Calculated properties

| formula | space group | theory | result |
|---|---|---|---|
| tetragonal Li10Zn4O9 | P4_2/nmc | r2SCAN meta-GGA | mean Li on-site force constant 95 N/m; mean Zn on-site force constant 172 N/m; mean O on-site force constant 176 N/m |
| monoclinic Ba2YCu5S6 | C2/m | r2SCAN meta-GGA | mean Ba on-site force constant 68 N/m; mean Y on-site force constant 128 N/m; mean Cu on-site force constant 69 N/m; mean S on-site force constant 113 N/m |
| triclinic BaCrSn2F8 | P-1 | r2SCAN+U+rVV10 | mean Ba on-site force constant 108 N/m; mean Cr on-site force constant 254 N/m; mean Sn on-site force constant 140 N/m; mean F on-site force constant 86 N/m |
| cubic Ba2ScRuO6 | Fm-3m | r2SCAN meta-GGA | mean Ba on-site force constant 113 N/m; mean Sc on-site force constant 212 N/m; mean Ru on-site force constant 538 N/m; mean O on-site force constant 167 N/m |
| triclinic lithium cobalt fluorosulfate | P-1 | r2SCAN+U | mean Li on-site force constant 62 N/m; mean Co on-site force constant 190 N/m; mean S on-site force constant 1232 N/m; mean O on-site force constant 365 N/m; mean F on-site force constant 126 N/m |
| orthorhombic ScPt2Si | Cmcm | r2SCAN meta-GGA | mean Sc on-site force constant 119 N/m; mean Pt on-site force constant 155 N/m; mean Si on-site force constant 189 N/m |
| Sn5Se6 | C2/m | r2SCAN+rVV10 | mean Sn on-site force constant 60 N/m; mean Se on-site force constant 54 N/m |
| As | Cmce | r2SCAN+rVV10 | mean As on-site force constant 144 N/m |
| hexagonal LiBaSb | P6_3/mmc | r2SCAN+rVV10 | mean Li on-site force constant 37 N/m; mean Ba on-site force constant 54 N/m; mean Sb on-site force constant 66 N/m |
| trigonal SrCd2Sb2 | P-3m1 | r2SCAN+rVV10 | mean Sr on-site force constant 56 N/m; mean Cd on-site force constant 60 N/m; mean Sb on-site force constant 97 N/m |
| monoclinic gadolinium tantalate | P2/c | r2SCAN meta-GGA | mean Gd on-site force constant 216 N/m; mean Ta on-site force constant 583 N/m; mean O on-site force constant 226 N/m |
| monoclinic ZrVO4 | P2/c | r2SCAN+U | mean Zr on-site force constant 303 N/m; mean V on-site force constant 392 N/m; mean O on-site force constant 228 N/m |
| monoclinic Cu2ScO4 | C2/c | r2SCAN meta-GGA | mean Cu on-site force constant 333 N/m; mean Sc on-site force constant 170 N/m; mean O on-site force constant 214 N/m |
| orthorhombic Ca2Rh5B4 | Fmmm | r2SCAN meta-GGA | mean Ca on-site force constant 75 N/m; mean Rh on-site force constant 239 N/m; mean B on-site force constant 156 N/m |
| KSbO3-type La3Ir3O11 | - | r2SCAN meta-GGA | mean La on-site force constant 170 N/m; mean Ir on-site force constant 583 N/m; mean O on-site force constant 193 N/m |
| MnCr2Se2S2 | F-43m | r2SCAN meta-GGA | mean Mn on-site force constant 111 N/m; mean Cr on-site force constant 177 N/m; mean Se on-site force constant 144 N/m; mean S on-site force constant 131 N/m |
| orthorhombic CsDyZnSe3 | Cmcm | r2SCAN+rVV10 | mean Cs on-site force constant 29 N/m; mean Dy on-site force constant 121 N/m; mean Zn on-site force constant 95 N/m; mean Se on-site force constant 102 N/m |
| CsPdAlF6 | Pnma | r2SCAN meta-GGA | mean Cs on-site force constant 25 N/m; mean Pd on-site force constant 230 N/m; mean Al on-site force constant 390 N/m; mean F on-site force constant 134 N/m |
| triclinic C10H8MnN6O4S2 | P-1 | r2SCAN+rVV10 | mean Mn on-site force constant 158 N/m; mean C on-site force constant 810 N/m; mean O on-site force constant 309 N/m; mean N on-site force constant 732 N/m; mean H on-site force constant 231 N/m; mean S on-site force constant 231 N/m |
| monoclinic Cu2CdGeTe2S2 | C2 | r2SCAN meta-GGA | mean Cu on-site force constant 59 N/m; mean Cd on-site force constant 79 N/m; mean Ge on-site force constant 179 N/m; mean Te on-site force constant 122 N/m; mean S on-site force constant 134 N/m |
| rhombohedral Zn2FeSbO6 | R3 | r2SCAN+U | mean Zn on-site force constant 151 N/m; mean Fe on-site force constant 224 N/m; mean Sb on-site force constant 560 N/m; mean O on-site force constant 213 N/m |
| cubic lanthanum stannate | Fd-3m | r2SCAN meta-GGA | mean La on-site force constant 201 N/m; mean Sn on-site force constant 393 N/m; mean O on-site force constant 180 N/m |
| rhombohedral ZnNiAl4O8 | R3m | r2SCAN+U | mean Zn on-site force constant 201 N/m; mean Ni on-site force constant 222 N/m; mean Al on-site force constant 332 N/m; mean O on-site force constant 276 N/m |
| hexagonal potassium disulfide | P-62m | r2SCAN+rVV10 | mean K on-site force constant 38 N/m; mean S on-site force constant 101 N/m |